With r2SCAN+U, we obtain for NaAgFeCl4 (I212121) an energy separation to the next valence band of the same spin of 0.00 eV.

Calculations on Ag1 B2 Hf1 O6 (C2/c, #15) with r²SCAN yield an energy separation to the next valence band of the same spin of 0.00 eV.